{"formula": "NaI2", "sg": "C2/m", "xc": "vdW-DF2", "unit cell volume [Å³]": 497.8, "number of atoms in the cell": 12}
{"formula": "Tl3InCl4", "sg": "Pmmn", "xc": "r2SCAN+rVV10", "unit cell volume (Z = 2) [Å³]": 468.2}
{"formula": "ZrTa2Si2", "sg": "P4/mbm", "xc": "GGA-PBEsol", "unit cell volume (10 atoms) [Å³]": 162.4}
{"formula": "LiCa2AgCl6", "sg": "R3", "xc": "PET-OMat-S (machine-learned potential)", "unit cell volume (hexagonal axes, 30 atoms) [Å³]": 757.5}
{"formula": "Zr5RuAl4", "sg": "P4/mmm", "xc": "PET-MAD-S 1.6 (machine-learned potential)", "unit cell volume (10 atoms) [Å³]": 189.2}
{"formula": "NiB3C", "sg": "P21/c", "xc": "GGA-PBE", "unit cell volume [Å³]": 156.6, "number of formula units Z": 4}
{"formula": "CdHgSe2", "sg": "P3m1", "xc": "PET-OMAD-S (machine-learned potential)", "unit cell volume [Å³]": 113.9, "number of formula units Z": 1}
{"formula": "SmCoSi", "sg": "P4/nmm", "xc": "GGA-PBEsol", "unit cell volume (6 atoms) [Å³]": 106.2}
{"formula": "TaWS4", "sg": "Pmm2", "xc": "rev-vdW-DF2", "unit cell volume [Å³]": 121.4, "number of formula units Z": 1}
{"formula": "NaSb", "sg": "P21/c", "xc": "r2SCAN+rVV10", "unit cell volume [Å³]": 466.7, "number of formula units Z": 8, "volume per atom [Å³]": 29.17}
{"formula": "CaGa2", "sg": "R-3m", "xc": "PET-MAD-S 1.6 (machine-learned potential)", "unit cell volume (hexagonal axes) [Å³]": 443.7, "number of atoms in the cell": 18, "volume per atom [Å³]": 24.65}
{"formula": "fcc W", "xc": "vdW-DF", "unit cell volume (4 atoms) [Å³]": 67.34}
{"formula": "Ga2B2AsBi3", "sg": "C2", "xc": "HSE06", "unit cell volume [Å³]": 373.1, "number of formula units Z": 2}
{"formula": "CeCu2Si2", "sg": "I4/mmm", "xc": "vdW-DF-cx", "unit cell volume (Z = 2) [Å³]": 159.9, "volume per atom [Å³]": 15.99}
{"formula": "wolframite-type MnMoO4", "xc": "PBE+U", "unit cell volume (Z = 2) [Å³]": 143.8}
{"formula": "LiCeCu2P2", "sg": "P-3m1", "xc": "MACE-MPA-0 (machine-learned potential)", "unit cell volume [Å³]": 93.91, "number of atoms in the cell": 6}
{"formula": "Li4PtCdPb2", "sg": "P-4m2", "xc": "r²SCAN", "unit cell volume [Å³]": 149.4, "number of formula units Z": 1}
{"formula": "Pd2Te", "sg": "P63/mmc", "xc": "SOGGA", "unit cell volume [Å³]": 111.9, "number of atoms in the cell": 6}
{"formula": "HfZrBi", "sg": "I4mm", "xc": "MACE-MPA-0 (machine-learned potential)", "unit cell volume (Z = 2) [Å³]": 137.2}
{"formula": "Rh3Pb", "sg": "Pm-3m", "xc": "r²SCAN", "unit cell volume (4 atoms) [Å³]": 63.28, "volume per atom [Å³]": 15.82}
{"formula": "SrCaNCl", "sg": "R3m", "xc": "mBEEF", "unit cell volume (hexagonal axes, 12 atoms) [Å³]": 258.0}
{"formula": "Cu6SeS3", "sg": "R3", "xc": "vdW-DF3-opt2", "unit cell volume (hexagonal axes) [Å³]": 458.3, "number of formula units Z": 3, "volume per atom [Å³]": 15.28}
{"formula": "WGa3", "sg": "Immm", "xc": "r²SCAN", "unit cell volume [Å³]": 120.5, "number of formula units Z": 2, "volume per atom [Å³]": 15.06}
{"formula": "In2SiGeO7", "sg": "Imma", "xc": "r²SCAN", "unit cell volume (Z = 4) [Å³]": 440.8}
{"formula": "HgTl2SnBr4", "sg": "C2/m", "xc": "GGA-PBEsol", "unit cell volume (Z = 2) [Å³]": 507.7}
{"formula": "Ta4Co6RhCu", "sg": "Cm", "xc": "PET-OMat-S (machine-learned potential)", "unit cell volume (24 atoms) [Å³]": 316.4}
{"formula": "Ba2Nb5O9", "sg": "P4/mmm", "xc": "r²SCAN", "unit cell volume [Å³]": 213.9, "number of atoms in the cell": 16}
{"formula": "In3Ga4P4As3", "sg": "R3m", "xc": "r²SCAN", "unit cell volume (hexagonal axes, 42 atoms) [Å³]": 993.5}
{"formula": "RbFeF4", "sg": "Pmmn", "xc": "r2SCAN+U", "unit cell volume (Z = 4) [Å³]": 366.7}
{"formula": "LaSc2ZnN", "sg": "P4/mmm", "xc": "mBEEF", "unit cell volume [Å³]": 101.2, "number of atoms in the cell": 5}
{"formula": "MnPdTe2", "sg": "R3m", "xc": "r2SCAN+rVV10", "unit cell volume (hexagonal axes, Z = 3) [Å³]": 307.4}
{"formula": "HfTaO3(BO3)", "sg": "R3", "xc": "GGA-PBE", "unit cell volume (hexagonal axes) [Å³]": 312.4, "number of formula units Z": 3, "volume per atom [Å³]": 11.57}